orthorhombic MnLuGe₂ [Cmmm, no. 65] by r2SCAN => cell volume per atom 18 Å³ per atom
Sr2SnO4 [P21/m], at 4 GPa by MACE-MPA-0 (machine-learned potential) => cell volume per atom 17 Å³ per atom